Simulation summary

Calculations on conduction electrons in NbBaF7 (P2_1/m) with HSE06 + spin-orbit coupling (remark: The electrons are so heavy that they may hop rather than move in bands, which the calculation assumes) yield a Seebeck coefficient at 900 K and a carrier concentration of 1e+18 cm⁻³ of -857 μV/K, a Seebeck coefficient at 900 K and a carrier concentration of 1e+19 cm⁻³ of -659 μV/K, a Seebeck coefficient at 900 K and a carrier concentration of 1e+20 cm⁻³ of -460 μV/K and a Seebeck coefficient at 900 K and a carrier concentration of 1e+21 cm⁻³ of -260 μV/K.
With HSE06 + spin-orbit coupling, we obtain for conduction electrons in GaSc3C (Pm-3m) a Seebeck coefficient at 900 K and a carrier concentration of 1e+18 cm⁻³ of -11 μV/K, a Seebeck coefficient at 900 K and a carrier concentration of 1e+19 cm⁻³ of -13 μV/K, a Seebeck coefficient at 900 K and a carrier concentration of 1e+20 cm⁻³ of -33 μV/K and a Seebeck coefficient at 900 K and a carrier concentration of 1e+21 cm⁻³ of -83 μV/K.
Calculations on hole carriers in TiBa2Se2S2 (I4/mmm) with HSE06 + spin-orbit coupling yield a Seebeck coefficient at 900 K and a carrier concentration of 1e+18 cm⁻³ of -123 μV/K, a Seebeck coefficient at 900 K and a carrier concentration of 1e+19 cm⁻³ of 7 μV/K, a Seebeck coefficient at 900 K and a carrier concentration of 1e+20 cm⁻³ of 261 μV/K and a Seebeck coefficient at 900 K and a carrier concentration of 1e+21 cm⁻³ of 149 μV/K.
With HSE06 + spin-orbit coupling, we obtain for hole carriers in Sr2B2O5 (P2_1/c) a Seebeck coefficient at 900 K and a carrier concentration of 1e+18 cm⁻³ of 782 μV/K, a Seebeck coefficient at 900 K and a carrier concentration of 1e+19 cm⁻³ of 584 μV/K, a Seebeck coefficient at 900 K and a carrier concentration of 1e+20 cm⁻³ of 385 μV/K and a Seebeck coefficient at 900 K and a carrier concentration of 1e+21 cm⁻³ of 186 μV/K.